Pd7Se2 (P21/c, monoclinic), compare: mixture by RPBE → RPBE band gap 0.00 eV